Computed values

| Formula | Space group | Case | Method | Result |
|---|---|---|---|---|
| CuScTe2 | P2_1/m | temperature: 300 | self-consistent phonons (a learned potential corrected by r2SCAN, on DFT's structure as the potential relaxed it when warm) | vibrational contribution to the free energy at 300 K by SCPH with an interatomic potential corrected to the r2SCAN level -42.9 meV per atom; SCPH phonon entropy Sph(300 K) from an ML potential with an r²SCAN correction 158.4 J/(mol K); minimum T with no imaginary phonon modes (SCPH + r²SCAN-corrected MLIP) 0.0 K; anharmonicity score at 300 K for classical nuclei from SCPH with an r²SCAN-corrected ML potential 0.27 |
| SrBeAsH | P3m1 | temperature: 300 | self-consistent phonons (a learned potential corrected by r2SCAN, on DFT's structure as the potential relaxed it when warm) | vibrational contribution to the free energy at 300 K by SCPH with an interatomic potential corrected to the r2SCAN level 54.7 meV per atom; SCPH phonon entropy Sph(300 K) from an ML potential with an r²SCAN correction 86.8 J/(mol K); minimum T with no imaginary phonon modes (SCPH + r²SCAN-corrected MLIP) 0.0 K |
| KIrTe2 | R-3m | temperature: 300 | self-consistent phonons (a learned potential corrected by r2SCAN+rVV10, on DFT's structure as the potential relaxed it when warm) | vibrational contribution to the free energy at 300 K by SCPH with an interatomic potential corrected to the r2SCAN level -41.2 meV per atom; SCPH phonon entropy Sph(300 K) from an ML potential with an r²SCAN correction 155.6 J/(mol K); minimum T with no imaginary phonon modes (SCPH + r²SCAN-corrected MLIP) 0.0 K |
| Ca5MgTi6O18 | P3 | temperature: 300 | self-consistent phonons (a learned potential corrected by r2SCAN, on DFT's structure as the potential relaxed it when warm) | vibrational contribution to the free energy at 300 K by SCPH with an interatomic potential corrected to the r2SCAN level 42.7 meV per atom; SCPH phonon entropy Sph(300 K) from an ML potential with an r²SCAN correction 543 J/(mol K); minimum T with no imaginary phonon modes (SCPH + r²SCAN-corrected MLIP) 0.0 K; anharmonicity score at 300 K for classical nuclei from SCPH with an r²SCAN-corrected ML potential 0.25 |
| CsGa2OF5 | I4_1md | temperature: 300 | self-consistent phonons (a learned potential corrected by r2SCAN, on DFT's structure as the potential relaxed it when warm) | vibrational contribution to the free energy at 300 K by SCPH with an interatomic potential corrected to the r2SCAN level 13.7 meV per atom; SCPH phonon entropy Sph(300 K) from an ML potential with an r²SCAN correction 226.8 J/(mol K); minimum T with no imaginary phonon modes (SCPH + r²SCAN-corrected MLIP) 0.0 K |
| CsAlSiO4 | F-43m | temperature: 300 | self-consistent phonons (a learned potential corrected by r2SCAN, on DFT's structure as the potential relaxed it when warm) | vibrational contribution to the free energy at 300 K by SCPH with an interatomic potential corrected to the r2SCAN level 52.9 meV per atom; SCPH phonon entropy Sph(300 K) from an ML potential with an r²SCAN correction 135.8 J/(mol K); minimum T with no imaginary phonon modes (SCPH + r²SCAN-corrected MLIP) 0.0 K |
| ordered CuIn0.5Ga0.5O2 | R-3m | temperature: 300 | self-consistent phonons (a learned potential corrected by r2SCAN, on DFT's structure as the potential relaxed it when warm) | vibrational contribution to the free energy at 300 K by SCPH with an interatomic potential corrected to the r2SCAN level 25.6 meV per atom; SCPH phonon entropy Sph(300 K) from an ML potential with an r²SCAN correction 91.6 J/(mol K); minimum T with no imaginary phonon modes (SCPH + r²SCAN-corrected MLIP) 0.0 K |
| Sn2TeI2 | R-3m | temperature: 300 | self-consistent phonons (a learned potential corrected by r2SCAN+rVV10, on DFT's structure as the potential relaxed it when warm) | vibrational contribution to the free energy at 300 K by SCPH with an interatomic potential corrected to the r2SCAN level -86.6 meV per atom; SCPH phonon entropy Sph(300 K) from an ML potential with an r²SCAN correction 264.5 J/(mol K); minimum T with no imaginary phonon modes (SCPH + r²SCAN-corrected MLIP) 0.0 K |
| CsTaO3 | P4mm | temperature: 300 | self-consistent phonons (a learned potential corrected by r2SCAN, on DFT's structure as the potential relaxed it when warm) | vibrational contribution to the free energy at 300 K by SCPH with an interatomic potential corrected to the r2SCAN level 14.0 meV per atom; SCPH phonon entropy Sph(300 K) from an ML potential with an r²SCAN correction 134.0 J/(mol K); minimum T with no imaginary phonon modes (SCPH + r²SCAN-corrected MLIP) 0.0 K |
| GaAl3O6 | R3 | temperature: 300 | self-consistent phonons (a learned potential corrected by r2SCAN, on DFT's structure as the potential relaxed it when warm) | vibrational contribution to the free energy at 300 K by SCPH with an interatomic potential corrected to the r2SCAN level 74.6 meV per atom; SCPH phonon entropy Sph(300 K) from an ML potential with an r²SCAN correction 117 J/(mol K); minimum T with no imaginary phonon modes (SCPH + r²SCAN-corrected MLIP) 0.0 K |
| cubic Cs3Sb | Fm-3m | temperature: 300 | self-consistent phonons (a learned potential corrected by r2SCAN+rVV10, on DFT's structure as the potential relaxed it when warm) | vibrational contribution to the free energy at 300 K by SCPH with an interatomic potential corrected to the r2SCAN level -115.7 meV per atom; SCPH phonon entropy Sph(300 K) from an ML potential with an r²SCAN correction 245.2 J/(mol K) |
| Sr3Nb6Si4O26 | P31m | temperature: 300 | self-consistent phonons (a learned potential corrected by r2SCAN, on DFT's structure as the potential relaxed it when warm) | vibrational contribution to the free energy at 300 K by SCPH with an interatomic potential corrected to the r2SCAN level 47.8 meV per atom; SCPH phonon entropy Sph(300 K) from an ML potential with an r²SCAN correction 757 J/(mol K); minimum T with no imaginary phonon modes (SCPH + r²SCAN-corrected MLIP) 0.0 K; anharmonicity score at 300 K for classical nuclei from SCPH with an r²SCAN-corrected ML potential 0.25 |
| CuScS2 | P3m1 | temperature: 300 | self-consistent phonons (a learned potential corrected by r2SCAN, on DFT's structure as the potential relaxed it when warm) | vibrational contribution to the free energy at 300 K by SCPH with an interatomic potential corrected to the r2SCAN level -4.9 meV per atom; SCPH phonon entropy Sph(300 K) from an ML potential with an r²SCAN correction 115.6 J/(mol K); minimum T with no imaginary phonon modes (SCPH + r²SCAN-corrected MLIP) 0.0 K; anharmonicity score at 300 K for classical nuclei from SCPH with an r²SCAN-corrected ML potential 0.30 |
| Rb2Sn2O3 | R-3m | temperature: 300 | self-consistent phonons (a learned potential corrected by r2SCAN, on DFT's structure as the potential relaxed it when warm) | vibrational contribution to the free energy at 300 K by SCPH with an interatomic potential corrected to the r2SCAN level -21.4 meV per atom; SCPH phonon entropy Sph(300 K) from an ML potential with an r²SCAN correction 243.6 J/(mol K); minimum T with no imaginary phonon modes (SCPH + r²SCAN-corrected MLIP) 0.0 K |